Simulation summary

| compound | space group | functional | result |
|---|---|---|---|
| CdSrAsF | P4/nmm, no. 129 | r2SCAN | V_zz(Sr) 3.70 ×10²¹ V/m²; quadrupole asymmetry parameter for strontium 0.00; magnitude of the Sr quadrupole coupling constant 27.3 MHz; highest nuclear quadrupole resonance frequency of strontium 4.55 MHz; V_zz(Cd) -2.26 ×10²¹ V/m²; quadrupole asymmetry parameter for cadmium 0.00 |
| AuKCl2 | R-3m, no. 166 | r2SCAN+rVV10 | V_zz(K) 0.81 ×10²¹ V/m²; quadrupole asymmetry parameter for potassium 0.00; magnitude of the K quadrupole coupling constant 1.18 MHz; highest nuclear quadrupole resonance frequency of potassium 0.589 MHz; V_zz(Cl) 16.7 ×10²¹ V/m²; quadrupole asymmetry parameter for chlorine 0.00 |
| TaFe2B | Cmcm | r2SCAN | V_zz(B) -0.09 ×10²¹ V/m²; quadrupole asymmetry parameter for boron 0.97; magnitude of the B quadrupole coupling constant 0.086 MHz; highest nuclear quadrupole resonance frequency of boron 0.049 MHz |
| Ba2Pt3O8 | R-3m | r2SCAN | V_zz(Ba) -25.6 ×10²¹ V/m²; quadrupole asymmetry parameter for barium 0.00; magnitude of the Ba quadrupole coupling constant 146 MHz; highest nuclear quadrupole resonance frequency of barium 73.1 MHz |
| C30H30Gd2N2O16 | P-1 | r2SCAN+rVV10 | V_zz(N) -7.26 ×10²¹ V/m²; quadrupole asymmetry parameter for nitrogen 0.13; magnitude of the N quadrupole coupling constant 3.59 MHz; highest nuclear quadrupole resonance frequency of nitrogen 2.81 MHz; V_zz(Gd) -5.18 ×10²¹ V/m²; quadrupole asymmetry parameter for gadolinium 0.95 |
| Sn2CdBeAs4 | I-4, no. 82 | r2SCAN+rVV10 | V_zz(As) -17.0 ×10²¹ V/m²; quadrupole asymmetry parameter for arsenic 0.69; magnitude of the As quadrupole coupling constant 128 MHz; highest nuclear quadrupole resonance frequency of arsenic 68.9 MHz |
| Sc2TlF7 | Cmmm, no. 65 | r2SCAN | V_zz(Tl) -7.46 ×10²¹ V/m²; quadrupole asymmetry parameter for thallium 0.71; V_zz(Sc) -1.07 ×10²¹ V/m²; quadrupole asymmetry parameter for scandium 0.42; magnitude of the Sc quadrupole coupling constant 5.68 MHz; highest nuclear quadrupole resonance frequency of scandium 1.19 MHz |
| olivine-type SnMg2S4 | - | r2SCAN | V_zz(Sn) -3.75 ×10²¹ V/m²; quadrupole asymmetry parameter for tin 0.72 |